First-principles data

1. AgCd5 (space group P4/mmm): WC (remark: doubtful) density of electronic states g(E) within roughly 0.2 eV on either side of the Fermi level 0.387 states/eV per atom
2. In5NAs4 (space group R3m): BEEF-vdW density of electronic states g(E) within roughly 0.2 eV on either side of the Fermi level 0.104 states/eV per atom
3. Hf3S5Te (space group P3m1), +3.6% biaxial strain in the (0001) plane, other dimensions held: rev-vdW-DF2 density of electronic states g(E) within roughly 0.2 eV on either side of the Fermi level 0.229 states/eV per atom, E(ε) − E(0) 24.00 meV/atom, mean biaxial stress (tension positive) 4.491 GPa
4. NbZn2Ga (space group P4/mmm): optB88-vdW density of electronic states g(E) within roughly 0.2 eV on either side of the Fermi level 0.214 states/eV per atom, average electron speed at the Fermi level 7.296 10⁵ m/s
5. HfPdNiGa (space group F-43m), using the TiPdNiGa cell parameters: rSCAN density of electronic states g(E) within roughly 0.2 eV on either side of the Fermi level 0.575 states/eV per atom, average electron speed at the Fermi level 4.142 10⁵ m/s, max. atomic spin moment ms 0.000 Bohr magnetons
6. Mn4Fe2GeSi (space group P-4m2), biaxially strained by -3.6% in the (001) plane: PBEsol (remark: doubtful) density of electronic states g(E) within roughly 0.2 eV on either side of the Fermi level 0.516 states/eV per atom, spin polarization around the Fermi energy 56.16 %, max. atomic spin moment ms 2.291 Bohr magnetons, E(ε) − E(0) 31.77 meV/atom, mean biaxial stress (tension positive) -12.20 GPa
7. TaTi2Al4 (space group I4/mmm): r2SCAN density of electronic states g(E) within roughly 0.2 eV on either side of the Fermi level 0.517 states/eV per atom
8. Zr2V2CN3 (space group Cmmm): LDA density of electronic states g(E) within roughly 0.2 eV on either side of the Fermi level 0.521 states/eV per atom
9. TiPt2Ga (space group P63/mmc): PBEsol density of electronic states g(E) within roughly 0.2 eV on either side of the Fermi level 0.515 states/eV per atom, G_VRH 58.72 GPa, VRH Young's modulus 160.6 GPa, c11 314.6 GPa, c12 164.6 GPa, c13 131.5 GPa
10. In3GaN3Sb (space group P3m1), using the In3AlN3Sb cell parameters: rev-vdW-DF2 density of electronic states g(E) within roughly 0.2 eV on either side of the Fermi level 0.246 states/eV per atom
11. HfAgNiCu (space group Pmmm): LDA density of electronic states g(E) within roughly 0.2 eV on either side of the Fermi level 0.586 states/eV per atom, average electron speed at the Fermi level 4.544 10⁵ m/s
12. Ti2MoGe6 (space group C222), -1% biaxial strain in the (001) plane: r2SCAN density of electronic states g(E) within roughly 0.2 eV on either side of the Fermi level 0.312 states/eV per atom, E(ε) − E(0) 3.129 meV/atom, mean biaxial stress (tension positive) -3.378 GPa